According to r²SCAN, Ba₂ZnTeO₆ (space group No. 225) has a barium 5p occupation number per atom of 5.9, a VBM-referenced center of mass of the occupied Ba 5p partial DOS of -10.08 eV, a zinc 3d occupation number per atom of 9.9, a VBM-referenced center of mass of the occupied Zn 3d partial DOS of -4.63 eV, a tellurium 5s occupation number per atom of 0.7 and a VBM-referenced center of mass of the occupied Te 5s partial DOS of -9.28 eV.